Computed values

## Hg1 K2 Sn1 (Cmcm, #63)
GGA-PBE results
net magnetic moment: 0.00 μB/atom

## LaN (R3m)
r²SCAN results
net magnetic moment: 0.00 μB/atom

## Hg1 O2 Tl2 (C2/m, #12)
rev-vdW-DF2 results
net magnetic moment: 0.00 μB/atom

## Pt2 Sn1 Tm1 (P63/mmc, #194)
GGA-PBE results
remark: 4f moments left out
net magnetic moment: 0.00 μB/atom

## Na3Fe4O8 (P1)
r²SCAN+rVV10 results
net magnetic moment: 0.07 μB/atom

## Bi2 Cr1 Ni1 O6 (R3, #146)
r²SCAN+U results
net magnetic moment: 0.40 μB/atom

## Ba1 Ga1 H5 (P63mc, #186)
r²SCAN results
net magnetic moment: 0.00 μB/atom

## NaBaVO4 (P3m1)
r²SCAN+U results
net magnetic moment: 0.00 μB/atom

## Mn1 O2 Zn1 (Cm, #8)
r²SCAN+U results
net magnetic moment: 0.00 μB/atom

## Ga4 Ge1 S4 Si1 (R3m, #160)
r²SCAN+rVV10 results
net magnetic moment: 0.00 μB/atom

## Au7 Rb3 (Cmmm, #65)
GGA-PBE results
net magnetic moment: 0.00 μB/atom

## C1 Li1 N1 S1 (Pnma, #62)
GGA-PBE results
net magnetic moment: 0.00 μB/atom

## Hg1 Mg1 Se2 (P-4m2, #115)
r²SCAN+rVV10 results
net magnetic moment: 0.00 μB/atom

## Ba1 Nb1 O6 Ta1 (P2, #3)
r²SCAN results
net magnetic moment: 0.00 μB/atom

## Ba1 Cu1 S3 Sc1 (P21/m, #11)
HSEsol results
net magnetic moment: 0.00 μB/atom

## LiSrPo3 (C2221)
r²SCAN+rVV10 results
net magnetic moment: 0.00 μB/atom

## K1 Li1 O5 Si2 (P21, #4)
r²SCAN results
net magnetic moment: 0.00 μB/atom

## B2 Ir3 Lu1 (P6/mmm, #191)
r²SCAN results
net magnetic moment: 0.00 μB/atom

## Pd1 Pt1 Si1 (I-4m2, #119)
GGA-PBE results
net magnetic moment: 0.00 μB/atom

## B2 Ir1 Rh1 (P-6m2, #187)
r²SCAN results
net magnetic moment: 0.00 μB/atom

## CeGeO4 (I41/a)
r²SCAN+U results
net magnetic moment: 0.00 μB/atom

## Cs2SrP6 (P6/m)
r²SCAN+rVV10 results
net magnetic moment: 0.00 μB/atom

## Bi1 F6 Na1 Sr1 (P3, #143)
DFT-LDA results
net magnetic moment: 0.00 μB/atom

## Bi1 La1 Rh1 (Pnma, #62)
r²SCAN results
net magnetic moment: 0.00 μB/atom